{"compound": "tetragonal Mo2Al", "space_group": "I4/mmm", "method": "PET-MAD-S 1.6 (machine-learned potential)", "unit-cell volume (Z = 2) [Å³]": 92.64}